First-principles data

Formula, Space group, Theory, Remark, Result
BaCaTi2O6, Amm2, r²SCAN, -, unit-cell volume 245.1 Å³; number of formula units Z 2
ZrTiCuAu, P4mm, r²SCAN, -, unit cell volume (4 atoms) 68.24 Å³
trigonal tellurium, P3121, PBEsol, -, unit cell volume 95.13 Å³; number of atoms in the cell 3
ordered Zr0.5Hf0.5O2, Cmmm, PBEsol, -, cell volume V (12 atoms) 150.4 Å³
Cr7Pb, I4/mmm, r²SCAN, doubtful: it relaxed to a cell whose proportions differ from the given one's by over 8%, unit cell volume 256.7 Å³; number of formula units Z 2
AgPb3, Pm-3m, MACE-MPA-0 (machine-learned potential), -, cell volume V (4 atoms) 113.3 Å³
ZrTi2Al2, P4/mbm, vdW-DF2, -, cell volume 185.3 Å³; number of atoms in the cell 10
MgPuO4, Cmmm, r²SCAN, -, unit cell volume 147.1 Å³; number of formula units Z 2; volume per atom 12.26 Å³